{"compound": "SrLaSn2As3", "space_group": "R3m", "method": "r2SCAN+rVV10", "net magnetic moment μ [μB per atom]": 0.00}